DFT results

## YAu5 [F-43m, cubic]
r2SCAN results
field gradient Vzz (Y): 0.00 ×10²¹ V/m²

## VIr3 [Pm-3m]
r2SCAN results
mean on site force constant (V): 136 N/m
mean on site force constant (Ir): 253 N/m

## CaF2-type PtAl2, shear strain of +3.38% between the [001] and [110] directions
MEAM (force field) results
lowest optical phonon at the zone centre (negative if imaginary): 315.1 cm⁻¹

## CaSc2O4 [Pnma], at 600 K
r2SCAN results
median speed (heat carriers along the worst direction): 3.2 km/s
median lifetime (heat carriers along the worst direction): 2.9 ps